DFT results

formula, symmetry, case, theory, remark, volume change of the host lattice [Å³ per solute atom]
LiTbGe, P-62m, dilute In solute, r²SCAN, it replaces Ge, 9.2